Q: What does PET-OMat-S (machine-learned potential) give for Ni3Al3Si [#166]?
A: The unit cell volume (hexagonal axes) is 273.1 Å³ and the number of formula units Z is 3.

Q: What does vdW-DF3-opt1 give for BaNiRuGe2 [F222]?
A: The conventional cell volume (Z = 4) is 402.7 Å³.

Task: estimate the HSE06 result for CaZnOS [P63mc].
Answer: cell volume V 139.7 Å³ and number of formula units Z 2

Task: estimate the PBEsol result for Hf3ZrSe8 [#121].
Answer: unit-cell volume 555.3 Å³ and number of atoms in the cell 24

Task: estimate the r2SCAN result for MnRu4Sn3 [#139].
Answer: conventional cell volume (16 atoms) 251.7 Å³ and volume per atom 15.73 Å³

Task: estimate the r2SCAN result for Y2MnFe3 [#166].
Answer: volume of the conventional unit cell (hexagonal axes) 310.7 Å³, number of atoms in the cell 18 and volume per atom 17.26 Å³

Task: estimate the MACE-MPA-0 (machine-learned potential) result for Ba3MgGe2 [#72].
Answer: cell volume 873.6 Å³, number of atoms in the cell 24 and volume per atom 36.40 Å³

Task: estimate the r2SCAN result for BeGa2SiN4 [#156].
Answer: volume of the unit cell 80.88 Å³ and number of atoms in the cell 8